formula & symmetry & functional & result \\
\hline
Cu3POSe3 & Cm & SevenNet-0 (machine-learned potential) & volume of the conventional unit cell 299.6 Å³; number of formula units Z 2 \\
B2 FeRh & Pm-3m & DFT-r2SCAN & volume of the conventional unit cell (Z = 1) 26.80 Å³ \\
tetragonal NbSiBi & P4/nmm, no. 129 & DFT-PBEsol & volume of the conventional unit cell 114.6 Å³; number of atoms in the cell 6; volume per atom 19.10 Å³ \\
trigonal Ba2PbScTi2O9 & P-3m1, no. 164 & DFT-r2SCAN & volume of the conventional unit cell 197.2 Å³; number of atoms in the cell 15; volume per atom 13.15 Å³ \\
triclinic Mn5O6(P2O7) & P-1, no. 2 & DFT-r2SCAN & volume of the conventional unit cell (Z = 1) 286.4 Å³; volume per atom 14.32 Å³ \\
tetragonal Ti2GeO2 & I-4m2, no. 119 & r²SCAN+rVV10 & volume of the conventional unit cell (Z = 2) 159.0 Å³; volume per atom 15.90 Å³ \\
monoclinic gadolinium borate (GdBO3) & P2_1/c, no. 14 & r²SCAN+rVV10 & volume of the conventional unit cell (20 atoms) 234.6 Å³ \\
rhombohedral manganese(II) sulfide (MnS) & R-3m, no. 166 & PET-OMat-S (machine-learned potential) & volume of the conventional unit cell (hexagonal axes) 92.26 Å³; number of atoms in the cell 6; volume per atom 15.38 Å³ \\